Simulation summary

Fluorine on the oxygen site in H-type lanthanum disilicate was studied in the study of a defect (r2SCAN, against HSE06's band edges), where its defect formation enthalpy at mid-gap E<sub>F</sub> under the growth conditions most favourable to the defect equals -0.17 eV. Within the study of a defect (r2SCAN, against HSE06's band edges), copper on the strontium site in triclinic K<sub>2</sub>SrTh<sub>2</sub>Mo<sub>6</sub>O<sub>24</sub> [P-1] is found to have a defect formation enthalpy at mid-gap E<sub>F</sub> under the growth conditions most favourable to the defect of 0.56 eV. Strontium on the aluminum site in orthorhombic ordered In<sub>0.5</sub>Al<sub>0.5</sub>N [Pmc2<sub>1</sub>] was studied in the study of a defect (r2SCAN, against HSE06's band edges), where its defect formation enthalpy at mid-gap E<sub>F</sub> under the growth conditions most favourable to the defect equals 3.52 eV. A fluorine interstitial defect in rhombohedral ordered Hg<sub>0.5</sub>Cd<sub>0.5</sub>Te<sub>0.5</sub>S<sub>0.5</sub> [R3m] was studied in the study of a defect (r2SCAN+rVV10, against HSE06's band edges), where its defect formation enthalpy at mid-gap E<sub>F</sub> under the growth conditions most favourable to the defect equals 0.38 eV and its interstitial formation energy at mid-gap (elemental reference) equals -2.71 eV. Within the study of a defect (r2SCAN, against HSE06's band edges), interstitial Zn in beta-MgMoO4 [C2/m] is found to have a defect formation enthalpy at mid-gap E<sub>F</sub> under the growth conditions most favourable to the defect of 1.23 eV and an interstitial formation energy at mid-gap (elemental reference) of 0.35 eV. Interstitial H in ScGaTe2Se [Pnma] was studied in the study of a defect (r2SCAN, against HSE06's band edges), where its defect formation enthalpy at mid-gap E<sub>F</sub> under the growth conditions most favourable to the defect equals 1.71 eV.